MgCs₄As₂ in R3̄m, no. 166 by mBEEF → unit-cell volume (hexagonal axes) 1054 Å³, number of atoms in the cell 21, volume per atom 50.20 Å³
Ag₄HfSc₃ in P4/mmm, no. 123 by vdW-DF → unit-cell volume (8 atoms) 165.4 Å³
TiV47Ga15BC16 in P1 by r²SCAN → unit-cell volume 952.8 Å³, number of atoms in the cell 80
HgYNaS₃ in Cmcm, no. 63 by HSE06+D3 → unit-cell volume 535.7 Å³, number of formula units Z 4
GaIn₂P₂Sb in I4mm, no. 107 by PET-MAD-S 1.6 (machine-learned potential) → unit-cell volume 266.4 Å³, number of atoms in the cell 12, volume per atom 22.20 Å³
Fe2CoPd in P4/mmm by SevenNet-l3i5 (machine-learned potential) (remark: doubtful: it relaxed to a cell whose proportions differ from the given one's by over 8%) → unit-cell volume (Z = 1) 50.97 Å³
Sc2Ge in I4/mmm by r²SCAN → unit-cell volume 249.0 Å³, number of atoms in the cell 12, volume per atom 20.75 Å³
RuBa₂H₆ in Fm3̄m, no. 225 by r²SCAN → unit-cell volume 518.0 Å³, number of atoms in the cell 36, volume per atom 14.39 Å³
AsTaBr₈ in P2/m, no. 10 by r2SCAN+D3(BJ)-ATM → unit-cell volume 301.0 Å³, number of atoms in the cell 10, volume per atom 30.10 Å³
W3Mo2Si10 in Fmmm by WC → unit-cell volume 808.0 Å³, number of formula units Z 4, volume per atom 13.47 Å³
AlLuO₃ in R3m, no. 160 by GGA-PBEsol → unit-cell volume (hexagonal axes, Z = 3) 169.8 Å³
SnGeO₄ in P2₁/c, no. 14 by rigid-ion Morse (force field) → unit-cell volume (12 atoms) 119.9 Å³
In₃Au₃Ni₃Ag in P3m1, no. 156 by SevenNet-l3i5 (machine-learned potential) → unit-cell volume 183.5 Å³, number of atoms in the cell 10, volume per atom 18.35 Å³
Ga2Al3InN6 in P1 by GGA-PBEsol → unit-cell volume (Z = 1) 138.1 Å³
Hf₄RbN₅ in P6̄m2, no. 187 by r²SCAN → unit-cell volume 133.8 Å³, number of formula units Z 1
Ga₃PdY₄ in Imm2, no. 44 by r²SCAN → unit-cell volume (Z = 2) 377.2 Å³, volume per atom 23.57 Å³